Computed values

Formula  Symmetry  Method  Remark  Result
Rb3Ti3O(PO4)3(P2O7)  No. 29  r2SCAN+D4  -  conventional cell volume (124 atoms) 1705 Å³
Y2SbTe  No. 227  PBEsol  -  conventional cell volume 1822 Å³; number of atoms in the cell 64
RbLiS  No. 216  PET-MAD-S 1.6 (machine-learned potential)  -  conventional cell volume 359.1 Å³; number of formula units Z 4
Mg4SnSSe4  No. 160  HSE06  -  conventional cell volume (hexagonal axes, 30 atoms) 638.7 Å³
AuScZn2  Fm-3m  LDA  -  conventional cell volume 243.4 Å³; number of formula units Z 4
orthorhombic chromium vanadate  -  PBEsol  not the ground state  conventional cell volume 272.9 Å³; number of formula units Z 4
NaCu3S2  No. 164  r2SCAN+rVV10  -  conventional cell volume 120.4 Å³; number of atoms in the cell 6
CdSnBi2  No. 59  r2SCAN  -  conventional cell volume (Z = 2) 235.3 Å³
ScNi  No. 221  PBEsol  -  conventional cell volume 30.47 Å³; number of formula units Z 1; volume per atom 15.23 Å³
Hf2MnCo2Al5  No. 127  r2SCAN  -  conventional cell volume (Z = 2) 303.4 Å³
MgTaRuCu  No. 93  PBEsol  -  conventional cell volume 240.7 Å³; number of atoms in the cell 16
zinc metastannate  No. 155  r2SCAN+D3(BJ)  -  conventional cell volume (hexagonal axes, 30 atoms) 339.9 Å³; volume per atom 11.33 Å³
In3NPAs  P3m1  PET-MAD-S 1.6 (machine-learned potential)  -  conventional cell volume (6 atoms) 137.2 Å³; volume per atom 22.86 Å³
ZnCd3Te4  Pm-3m  r2SCAN  -  conventional cell volume 217.2 Å³; number of formula units Z 1; volume per atom 27.15 Å³
ErSeF  No. 129  SevenNet-0 (machine-learned potential)  -  conventional cell volume 105.1 Å³; number of formula units Z 2
PdAu3  No. 139  SCAN  -  conventional cell volume 131.5 Å³; number of atoms in the cell 8
Zn4MnO2N3  No. 1  r2SCAN+rVV10  -  conventional cell volume 113.1 Å³; number of atoms in the cell 10; volume per atom 11.31 Å³
yttrium nickel borocarbide  No. 139  revPBE  -  conventional cell volume 133.0 Å³; number of formula units Z 2; volume per atom 11.08 Å³
CaLi5  No. 191  PBE  -  conventional cell volume (Z = 1) 146.1 Å³
Pb2TiSnO6  P4/mmm  CHGNet 0.3.0 (machine-learned potential)  -  conventional cell volume (10 atoms) 133.6 Å³
InCl3  C2/m  SCAN  -  conventional cell volume (16 atoms) 439.7 Å³; volume per atom 27.48 Å³
TaSbO5  No. 107  r2SCAN  -  conventional cell volume 258.0 Å³; number of atoms in the cell 14
greigite (iron(II,III) sulfide)  -  r2SCAN  -  conventional cell volume 969.4 Å³; number of atoms in the cell 56
cobalt tellurite  No. 62  PBEsol  not the ground state  conventional cell volume 229.8 Å³; number of atoms in the cell 20; volume per atom 11.49 Å³
YMgAl  No. 189  r2SCAN  -  conventional cell volume (9 atoms) 212.9 Å³; volume per atom 23.66 Å³
HgZn5S5Se  No. 156  LDA  -  conventional cell volume 241.1 Å³; number of formula units Z 1; volume per atom 20.09 Å³
Ba2SnTeS6  Pmn21  PBEsol  -  conventional cell volume 509.4 Å³; number of atoms in the cell 20
CdZnTe2  No. 33  bond-order (force field)  -  conventional cell volume 488.3 Å³; number of atoms in the cell 16; volume per atom 30.52 Å³
strontium zinc tungstate  No. 14  r2SCAN  -  conventional cell volume 250.0 Å³; number of atoms in the cell 20
YPt2Al  R-3m  r2SCAN+D3(BJ)+SOC  -  conventional cell volume (hexagonal axes) 224.1 Å³; number of atoms in the cell 12; volume per atom 18.67 Å³
K2TlSbO3  No. 8  r2SCAN  -  conventional cell volume (Z = 2) 337.7 Å³
Co3Be2P  No. 164  r2SCAN  -  conventional cell volume (6 atoms) 53.58 Å³; volume per atom 8.930 Å³